Calculated properties

Task: estimate the MACE-MPA-0 (machine-learned potential) result for Mg₂GaAlIn₂O₈ (Cm).
Answer: bulk modulus 149 GPa

Task: estimate the AMSET (on r2SCAN's bands) result for Ho4In2O9 (Cmc21) (wavelength: 213, thickness: 1200, diameter: 40, bias: 3, gap: HSE06, bands: semilocal).
Answer: mobility of electrons in the photodiode 81.2 cm²/(V s) and mobility of holes in the photodiode 3.4 cm²/(V s)

Task: estimate the r2SCAN with HSE06 band edges result for the V_O defect in Ba₅Pt₂O₉ (P321) (Wyckoff position 6g (0.18, 0.49, 0.47)) (remark: further charges may be stable).
Answer: emission width at 300 K (electron capture at charge +1) 0.47 eV

Task: estimate the r2SCAN result for CuMn2InS4 (I-42m).
Answer: lowest optical phonon at the zone centre (negative if imaginary) 77.56 cm⁻¹

Q: What does r2SCAN give for Gd2Si2O7 (P21/c)?
A: The bulk modulus is 113 GPa.

Q: What does r2SCAN give for BaPdPtAs₂ (I4/mmm)?
A: The electrons per atom (filled shells, As 4s) is 1.7, the band centre from the Fermi level (filled shells, As 4s) is -11.23 eV, the electrons per atom (filled shells, As 4p) is 3.8 and the band centre from the Fermi level (filled shells, As 4p) is -3.61 eV.

Q: What does r2SCAN give for Rh₂MoGa (P4/mmm)?
A: The interband ε2 (0.5 eV) is 32, the interband ε2 (0.75 eV) is 33, the interband ε2 (1 eV) is 36, the interband ε2 (1.25 eV) is 36, the interband ε2 (1.5 eV) is 41 and the interband ε2 (2 eV) is 34.

Q: What does r2SCAN give for LiRuTeO6 (P42nm)?
A: The Neel temperature is 40 K, the mean field temperature is 71 K, the Curie Weiss temperature is -99 K, the magnon bandwidth is 15 meV, the fastest magnon speed is 5.8 km/s and the slowest magnon speed is 2.3 km/s.